When AuAsS (space group Pca21) (wavelength: 630, thickness: 600, diameter: 10, bias: 0.5, gap: HSE06, bands: semilocal, shift: 0.85) is calculated with AMSET (on r2SCAN's bands) (remark: with an input set by hand), the electron drift mobility in the photodiode is 292.5 cm2/V·s and the hole mobility in the photodiode is 106.6 cm2/V·s.
We ran AMSET (on r2SCAN's bands) on Li2Ag4PbBr8 (space group P-3m1) (wavelength: 266, thickness: 1200, diameter: 40, bias: 3, gap: HSE06, bands: semilocal) and found that its electron drift mobility in the photodiode is 28.2 cm2/V·s and its hole mobility in the photodiode is 2.1 cm2/V·s.